Calculated properties

film of La(111) on AlF3(11−20)
functional: r²SCAN+rVV10
remark: this method failed its lab check
interfacial work of separation: 0.89 J/m2
adhesion work (no more than twice the surface energy of the metal): 0.89 J/m2
equilibrium wetting angle θeq: 88 deg

Fm-3m BaS(100) on Fm-3m BaSe(100)
functional: r²SCAN+rVV10
interfacial work of separation: 0.919 J/m2
closest atomic contact across the interface: 3.20 Å
dipole potential step across the interface: -0.331 eV

tetragonal AuI(001) on rhombohedral Bi2Se3(0001)
functional: r²SCAN+rVV10
interfacial work of separation: 0.21 J/m2
closest atomic contact across the interface: 3.52 Å

hexagonal WS2(0001) on hexagonal BeO(10-10), coincidence cell 3
functional: r²SCAN+rVV10
interfacial work of separation: 0.381 J/m2
closest atomic contact across the interface: 3.13 Å
dipole potential step across the interface: 0.107 eV